At the r2SCAN level, the (100) surface of Rb2GeB4O9 in P21 (ending in O over O) shows a filled surface-state position with respect to the VB maximum of 0.45 eV, a bulk CBM minus lowest unoccupied surface-state energy of 0.20 eV and a scalar surface stress ½ Tr f (positive if tensile) of 0.5 N/m.

According to r²SCAN+U, TaV2O6 in Amm2 has a hole effective density of states (Nv) at 300 K of 7.9e+19 cm^-3, an energy separation to the next valence band of the same spin of 0.26 eV and an energy offset to the valence-band maximum of the other spin channel of 1.70 eV.

At the r²SCAN+U level, Rb2UI4Cl2 in C2/m shows a hole effective mass along the b axis of 1.3 m₀, a hole mass m_h at 9 degrees from [101] of 1.4 m₀ and a hole mass m_h at 28 degrees from [10−1] of 2.9 m₀.

According to rev-vdW-DF2+SOC, Mn3VNb2 in P6_3/mmc, #194 (spins parallel) has a mean density of states in a window of roughly ±0.4 eV centred on E_F of 1.458 states/eV per atom and a max. abs. orbital moment on a single atom of 0.002 μ_B.

According to r2SCAN, KDyP4O12 in C2/c has a B/G ratio of 1.17, a speed of longitudinal sound waves of 4.75 km/s, a transverse sound velocity of 3.00 km/s, a Debye velocity of 3.30 km/s, a Debye temp. of 418 K and a κ_L,min of 1.1 W m⁻¹ K⁻¹.

According to r2SCAN, LaLi3As2 in P-3m1, #164 has a Frohlich constant for electrons of 0.798, a conduction-band polaron binding energy of 23 meV, an electron polaron effective mass of 0.41 m₀, a hole–LO-phonon Fröhlich coupling α_h of 1.22, a binding energy of the hole polaron of 35 meV and an effective mass of the hole polaron of 0.83 m₀.

At the r2SCAN level, LiB6C in Amm2, #38 shows a stiffness matrix element C11 of 598 GPa, a stiffness matrix element C12 of 15.7 GPa, a stiffness matrix element C13 of 73.9 GPa, a stiffness matrix element C22 of 388 GPa, a stiffness matrix element C23 of 60.8 GPa and a stiffness matrix element C33 of 588 GPa.

At the r2SCAN level, Zn2Pd3Mn in P4/mmm, #123 shows a V/N of 14.2 Å³/atom.